With r²SCAN+U, we obtain for B₂CoO₆Sn(011̄2) (R3̄) (terminated by a half-occupied layer of B₂O₂ over 2 O) a magnetic moment within the atomic spheres of the uppermost Co atoms of 2.61 μ_B.